{"compound": "Ni₂CuIn", "space_group": "P4/mmm, tetragonal", "method": "DFT (PBEsol)", "remark": "without LO-TO splitting", "highest zone-center phonon [cm-1]": 250}